crystal & space group & method & result \\
\hline
TiRu2PtAl2 & Cmmm & DFT (r2SCAN) & unit cell volume (12 atoms) 167.0 Å³; volume per atom 13.92 Å³ \\
Ag2MgBr4 & Fd-3m & r2SCAN+rVV10 & unit cell volume (56 atoms) 1515 Å³ \\
ScAgPdIn & F-43m & DFT (r2SCAN) & unit cell volume (Z = 4) 291.8 Å³; volume per atom 18.23 Å³ \\
zincblende BN & - & DFT (PBE) & unit cell volume (8 atoms) 47.75 Å³ \\
tetragonal AgCuAlInS4 & I-4 & MACE-MPA-0 (machine-learned potential) & unit cell volume (16 atoms) 349.0 Å³ \\
WMoC & I-4m2 & PET-MAD-S 1.6 (machine-learned potential) & unit cell volume (12 atoms) 149.1 Å³ \\
cubic Fe3O4 & - & LAK & unit cell volume (56 atoms) 603.7 Å³ \\
trigonal intermetallic WNbMo4 & P-3m1 & OFR2 & unit cell volume (6 atoms) 94.98 Å³ \\
hexagonal scandium molybdenum boride (ScMo2B6) & P6/mmm & DFT (PBEsol) & unit cell volume (9 atoms) 79.19 Å³; volume per atom 8.799 Å³ \\
tetragonal yttrium tantalum ruthenium boride (Y2TaRu5B2) & P4/mbm & DFT (r2SCAN) & unit cell volume (20 atoms) 288.4 Å³ \\
trigonal tantalum niobium carbide (TaNbC) & P3m1 & SevenNet-l3i5 (machine-learned potential) & unit cell volume 42.57 Å³; number of formula units Z 1 \\
Lu2GaScSe6 & P-6m2 & DFT (PBEsol) & unit cell volume 261.4 Å³; number of formula units Z 1; volume per atom 26.14 Å³ \\
orthorhombic neodymium scandium oxide (NdScO3) & Pnma & MS2 & unit cell volume (20 atoms) 257.0 Å³ \\
tetragonal K2PI5 & I4mm & DFT (r2SCAN) & unit cell volume (16 atoms) 699.0 Å³ \\
rhombohedral Hf2PSe & R3m & DFT (PBEsol) & unit cell volume (hexagonal axes, 12 atoms) 219.6 Å³; volume per atom 18.30 Å³ \\
orthorhombic GePb3 & Pmmn & DFT (PBEsol) & unit cell volume 287.4 Å³; number of atoms in the cell 8 \\